rutile SnO2
functional: GGA-PBEsol
volume of the conventional unit cell (6 atoms): 73.13 Å³

InTiF4 (P2_1, No. 4)
functional: r2SCAN+U
volume of the conventional unit cell: 221.8 Å³
number of atoms in the cell: 12

Ti3AsN (Cmcm, No. 63)
functional: r²SCAN
volume of the conventional unit cell: 265.0 Å³
number of formula units Z: 4

Ag5TlIn7 (Imm2, No. 44)
functional: r²SCAN
volume of the conventional unit cell (Z = 2): 581.9 Å³

Sc2SiTe (R-3m, No. 166)
functional: r²SCAN
volume of the conventional unit cell (hexagonal axes): 277.9 Å³
number of formula units Z: 3

CsGa3Th3Te3 (P-31m)
functional: r²SCAN
volume of the conventional unit cell: 679.0 Å³
number of formula units Z: 2

KBrF6 (R-3m, No. 166)
functional: AM05
volume of the conventional unit cell (hexagonal axes, 24 atoms): 386.8 Å³

LaBi2CuO4Br2 (C222)
functional: HSE
volume of the conventional unit cell (Z = 4): 826.0 Å³

CuNb3O8 (P2_1/c, No. 14)
functional: revPBE+D3
volume of the conventional unit cell: 556.3 Å³
number of formula units Z: 4
volume per atom: 11.59 Å³

YHS2 (Pmn2_1, No. 31)
functional: HSE06+D3
volume of the conventional unit cell (Z = 2): 175.1 Å³

KNa4CuSb2 (R-3m, No. 166)
functional: SevenNet-0 (machine-learned potential)
volume of the conventional unit cell (hexagonal axes, 24 atoms): 694.2 Å³

Cu8Ga (I4/mmm, No. 139)
functional: r²SCAN
volume of the conventional unit cell (18 atoms): 211.5 Å³

Ga3NPAs (P3m1)
functional: rev-vdW-DF2
volume of the conventional unit cell: 110.0 Å³
number of atoms in the cell: 6

Sn2GeSi11C2 (Cm, No. 8)
functional: MACE-MPA-0 (machine-learned potential)
volume of the conventional unit cell: 610.4 Å³
number of formula units Z: 2

LuKO2 (R-3m, No. 166)
functional: GGA-PBEsol
volume of the conventional unit cell (hexagonal axes, 12 atoms): 210.8 Å³

Lu2ZrSb2 (Pnma)
functional: r2SCAN+rVV10
volume of the conventional unit cell: 512.2 Å³
number of formula units Z: 4

Mo2N (I4_1/amd, No. 141)
functional: r2SCAN+rVV10
volume of the conventional unit cell: 142.6 Å³
number of formula units Z: 4
volume per atom: 11.88 Å³

NbVBr6 (Fm-3m)
functional: GGA-PBEsol
volume of the conventional unit cell (32 atoms): 1046 Å³
volume per atom: 32.69 Å³

Ag2InGaO4 (C2/m, No. 12)
functional: r²SCAN
volume of the conventional unit cell (16 atoms): 213.3 Å³
volume per atom: 13.33 Å³

MgCdZn6O8 (Pm)
functional: r²SCAN
volume of the conventional unit cell: 198.2 Å³
number of atoms in the cell: 16
volume per atom: 12.39 Å³

Y3Au2Si4 (C2/m, No. 12)
functional: r²SCAN
volume of the conventional unit cell (18 atoms): 363.1 Å³
volume per atom: 20.17 Å³

Cu3Fe4V6O24 (P1, No. 1)
functional: r2SCAN+U
volume of the conventional unit cell (Z = 1): 458.8 Å³
volume per atom: 12.40 Å³

C13H17NO3 (Cc, No. 9)
functional: r2SCAN+rVV10
volume of the conventional unit cell: 1193 Å³
number of atoms in the cell: 136

Sc3TaRu3 (R3m, No. 160)
functional: r²SCAN
volume of the conventional unit cell (hexagonal axes): 372.5 Å³
number of formula units Z: 3

CaNiO2 (R-3m, No. 166)
functional: r²SCAN
volume of the conventional unit cell (hexagonal axes, 12 atoms): 132.5 Å³

LuYTa2O8 (C2, No. 5)
functional: r²SCAN
volume of the conventional unit cell: 289.0 Å³
number of atoms in the cell: 24

Zr3Pt3Ge2C (I-4m2, No. 119)
functional: mBEEF
volume of the conventional unit cell (18 atoms): 327.7 Å³

ScGaAl2N4 (Pm, No. 6)
functional: PET-MAD-S 1.6 (machine-learned potential)
volume of the conventional unit cell: 92.75 Å³
number of atoms in the cell: 8

Ti2CuPdGa2 (P-6m2, No. 187)
functional: r²SCAN
volume of the conventional unit cell (Z = 1): 88.56 Å³
volume per atom: 14.76 Å³

Tl (Im-3m)
functional: GGA-PBE
volume of the conventional unit cell (2 atoms): 62.64 Å³

WC-type NbN (P-6m2, No. 187)
functional: rSCAN
volume of the conventional unit cell (Z = 1): 22.09 Å³

TaMo2S4 (C2/m, No. 12)
functional: r²SCAN
volume of the conventional unit cell: 233.3 Å³
number of formula units Z: 2